DFT results

Within r2SCAN+rVV10, CeBrCl3 in C2/m, #12 is found to have an electron band mass of 46.00 m0. Within r2SCAN, NaCa3SbO6 in R-3c, #167 is found to have an electron band mass of 0.45 m0.